r²SCAN predicts that Ba2Zn3Ge5 (Ibam) has a volume of the conventional unit cell of 886.4 Å³ and a number of atoms in the cell of 40.
SevenNet-0 (machine-learned potential) gives LaY2Ni4Zn2 (C2/m) a volume of the conventional unit cell (Z = 2) of 331.5 Å³.
r2SCAN+rVV10 predicts that Hg2MoO4 (P2/c) has a volume of the conventional unit cell of 260.7 Å³ and a number of formula units Z of 2.
r2SCAN+rVV10 predicts that ScAu4 (I4/m) has a volume of the conventional unit cell of 174.3 Å³, a number of atoms in the cell of 10 and a volume per atom of 17.43 Å³.
r²SCAN predicts that Hf2CN (Pmm2) has a volume of the conventional unit cell of 191.3 Å³ and a number of formula units Z of 4.
HSE06 gives MgCdZnPbS4 (I-4) a volume of the conventional unit cell of 404.9 Å³ and a number of atoms in the cell of 16.
PBEsol predicts that AlIn3Ge4O14 (R-3m) has a volume of the conventional unit cell (hexagonal axes) of 676.5 Å³, a number of formula units Z of 3 and a volume per atom of 10.25 Å³.
r²SCAN gives Hf3C2O (C2/m) a volume of the conventional unit cell of 295.4 Å³ and a number of atoms in the cell of 24.
PBEsol gives LaNiCoSn2 (P4/nmm) a volume of the conventional unit cell (10 atoms) of 196.7 Å³.
LDA gives CsK3 (P4/mmm) a volume of the conventional unit cell of 252.6 Å³ and a number of formula units Z of 1.
PBE gives Mg3CdS4 (P-6m2) a volume of the conventional unit cell of 184.7 Å³ and a number of formula units Z of 1.
rVV10 predicts that TaMnCrS6 (Cm) has a volume of the conventional unit cell of 345.5 Å³ and a number of atoms in the cell of 18.
PET-OMAD-S (machine-learned potential) gives WTiGeSi3 (P4/mmm) a volume of the conventional unit cell (Z = 2) of 168.0 Å³.
MACE-MPA-0 (machine-learned potential) predicts that Sn4PbGe3 (Pm) has a volume of the conventional unit cell (Z = 1) of 250.7 Å³ and a volume per atom of 31.33 Å³.
PBE predicts that Li2HfO3 (C2/c) has a volume of the conventional unit cell (Z = 4) of 246.2 Å³.
r2SCAN+rVV10 predicts that Ca2ZnSe3 (Cc) has a volume of the conventional unit cell (24 atoms) of 617.8 Å³.